Formula; Space group; Method; Remark; Result
PdHoLaSe3; P2_1/m, #11; r2SCAN shifted to the HSE06 gap; 4f levels left out; "computed absorption onset energy minus bandgap 0.73 eV; absorption threshold for vertical transitions at α = 10 μm⁻¹ 2.22 eV; direct-transition absorption coefficient α(589 nm) 7.9 per μm; photovoltaic efficiency limit of a 0.5 μm film from direct optical transitions 8.5 %"
Ni63Si20B17 glass (at.%); -; r2SCAN; a learned potential made the glass; "cv (harmonic, 500 K) 0.527 J/g·K; cv (harmonic, 600 K) 0.537 J/g·K"